DFT results

[LDA] Sn3Mg5Na2 (space group I4/mmm): cell volume (Z = 2) = 490.2 Å³
[EAM (force field)] hcp Co (space group P63/mmc): cell volume = 22.28 Å³, number of atoms in the cell = 2, volume per atom = 11.14 Å³
[r²SCAN] K2GeCl6 (space group P63mc): cell volume = 471.1 Å³, number of formula units Z = 2
[AM05] Al2GaB3N6 (space group P3m1): cell volume = 99.64 Å³, number of atoms in the cell = 12
[r²SCAN+rVV10] Au4Ba3Sb4 (space group Immm): cell volume (Z = 2) = 637.6 Å³, volume per atom = 28.98 Å³
[SevenNet-0 (machine-learned potential)] Cd3ZnSe2Te2 (space group P3m1): cell volume = 250.6 Å³, number of atoms in the cell = 8
[MACE-MPA-0 (machine-learned potential)] GeSiN2O (space group Cm): cell volume (20 atoms) = 262.6 Å³
[r²SCAN] La9Pb3C2 (space group P-3m1): cell volume (14 atoms) = 417.8 Å³, volume per atom = 29.84 Å³
[HSE] TaAlO4 (space group F-43m): cell volume (24 atoms) = 564.2 Å³
[GGA-PBEsol] SnLiSb (space group Cmc21): cell volume = 292.6 Å³, number of atoms in the cell = 12, volume per atom = 24.38 Å³
[r²SCAN] Ni3IrGe4 (space group Pm): cell volume = 111.4 Å³, number of formula units Z = 1
[HSE] CrWTa4 (space group P4/mmm): cell volume (Z = 1) = 99.41 Å³
[GGA-PBEsol] hcp Mg (space group P63/mmc): cell volume (2 atoms) = 44.97 Å³
[r²SCAN] CoY2Se (space group Cmcm): cell volume = 365.0 Å³, number of atoms in the cell = 16
[LDA] HfSc3 (space group Pmmn): cell volume (Z = 2) = 173.9 Å³
[HSE] Pd2Y6C (space group P21/c): cell volume = 449.5 Å³, number of formula units Z = 2
[r²SCAN] Y2Co5Ga4 (space group Fmmm): cell volume = 700.9 Å³, number of formula units Z = 4
[r²SCAN] ThSi (space group Fm-3m): cell volume (8 atoms) = 221.7 Å³, volume per atom = 27.71 Å³
[EAM (force field)] CuAgTi2 (space group P4mm) (remark: doubtful: it relaxed to a cell whose proportions differ from the given one's by over 8%): cell volume = 65.73 Å³, number of atoms in the cell = 4
[GGA-PBE] fluorite-type Al2Cu (space group Fm-3m): cell volume = 193.4 Å³, number of atoms in the cell = 12, volume per atom = 16.12 Å³
[r²SCAN+U] VCrAgO3F3 (space group Pnma): cell volume (36 atoms) = 453.6 Å³
[GGA-PBEsol] Rh3CoTa2 (space group P-1): cell volume = 85.55 Å³, number of atoms in the cell = 6
[GGA-PBE] Mg2AgAu (space group Fm-3m): cell volume (Z = 4) = 290.2 Å³
[r²SCAN] Fr2Li3I4Br (space group C2/m): cell volume (Z = 2) = 772.7 Å³
[r²SCAN] SnTi2Sr3O9 (space group P4/mmm): cell volume (15 atoms) = 187.3 Å³
[HSE] Cd2Zn2Fr4SbAs3 (space group Imm2): cell volume = 869.9 Å³, number of formula units Z = 2, volume per atom = 36.25 Å³
[PET-OMat-S (machine-learned potential)] AuRhCs4C4 (space group P-3m1): cell volume (Z = 1) = 303.0 Å³
[GGA-PBEsol] Sn6CoAu5 (space group P-3m1): cell volume (Z = 1) = 255.1 Å³, volume per atom = 21.26 Å³
[PET-OMAD-S (machine-learned potential)] Ni4Ti3 (space group R-3): cell volume (hexagonal axes, 42 atoms) = 531.7 Å³
[GGA-PBE] Mg5AsN2I (space group P4/mmm): cell volume (9 atoms) = 162.8 Å³
[r²SCAN] Mn3N4 (space group Pnma): cell volume (28 atoms) = 267.4 Å³
[BEEF-vdW] rock-salt LaP (space group Fm-3m): cell volume = 223.4 Å³, number of formula units Z = 4